{"compound": "LiTl2BSe4", "space_group": "I-4", "method": "r2SCAN+rVV10", "field gradient Vzz (Li) [×10²¹ V/m²]": 0.126, "field gradient's asymmetry (Li)": 0.00, "quadrupole coupling size (Li) [MHz]": 0.122, "highest NQR line (Li) [MHz]": 0.061, "field gradient Vzz (B) [×10²¹ V/m²]": 0.08, "field gradient's asymmetry (B)": 0.00}
{"compound": "GaS", "space_group": "#187", "method": "r2SCAN+rVV10 and r2SCAN", "remark": "signs depend on the cell's orientation", "piezoelectric strain coefficient (d22) [pC/N]": 1.6}
{"compound": "AgSb(PO₄)₂", "space_group": "#147", "method": "r²SCAN", "mean Bader charge (Ag) [e]": 0.79, "mean Bader charge (Sb) [e]": 3.25, "mean Bader charge (P) [e]": 3.88, "mean Bader charge (O) [e]": -1.47}
{"compound": "SrNiF₅", "space_group": "#19", "method": "r2SCAN+U", "mean electron effective mass [electron masses]": 17.00}
{"compound": "YNi contact on 6H-SiC(0001)", "method": "r²SCAN", "interface energy [J/m²]": 1.14}
{"compound": "sillenite Bi₁₂GeO₂₀", "method": "r²SCAN", "shear modulus [GPa]": 33, "Young's modulus [GPa]": 84, "measured": "shear modulus 32 GPa, Young's modulus 82 GPa"}
{"compound": "Ga₃Al₂P₃Sb₂", "space_group": "#160", "method": "r²SCAN", "lattice constant a [Å]": 4.056, "lattice constant c [Å]": 49.85, "density [g/cm³]": 4.206, "mean distance to the nearest neighbour [Å]": 2.422, "shortest distance between two atoms [Å]": 2.352}
{"compound": "TiV₆Mo₅", "space_group": "#65", "method": "r2SCAN+rVV10", "remark": "the magnetic order is undecided", "net magnetic moment [μB per atom]": 0.12}
{"compound": "Ba₂CaCu₃O₆", "space_group": "#123", "method": "r2SCAN+U", "volume [Å³ per atom]": 14.8}
{"compound": "TlBiBr₄", "space_group": "#15", "method": "r2SCAN+rVV10", "calculated least direct gap with spin-orbit coupling [eV]": 2.26}
{"compound": "LaAu₂In₄", "space_group": "#62", "method": "r²SCAN", "formation energy [eV per atom]": -0.56}
{"compound": "Sr₂CoN₂", "space_group": "#139", "method": "r²SCAN", "distance to the next valence band of its spin [eV]": 0.15}
{"compound": "HfCo₂B₂ (100)", "space_group": "#139", "system": "3.4 Å thin film", "method": "PBEsol+DMFT", "largest lasting moment of a d shell in the paramagnet [μB]": 0.241, "largest instantaneous moment of a d shell [μB]": 1.449, "mass enhancement of the quasiparticles": 1.244}
{"compound": "MoSiO₅ (101)", "space_group": "#19", "method": "r2SCAN+U+rVV10", "surface energy [J/m²]": 0.98}
{"compound": "CaB2O2(OH)4", "space_group": "C2/c", "method": "r²SCAN", "rms displacement at 298 K (Ca, a) [Å]": 0.084, "rms displacement at 298 K (Ca, b) [Å]": 0.082, "rms displacement at 298 K (Ca, c) [Å]": 0.132, "rms displacement at 298 K (H, a) [Å]": 0.151, "rms displacement at 298 K (H, b) [Å]": 0.143, "rms displacement at 298 K (H, c) [Å]": 0.175}
{"compound": "CeO₂(111) (fluorite structure) with a Nb(110) overlayer", "method": "r2SCAN+rVV10", "remark": "this method failed its lab check", "work of separation [J/m²]": 2.84, "work of adhesion (at most twice the metal's surface energy) [J/m²]": 2.84, "contact angle [degrees]": 82}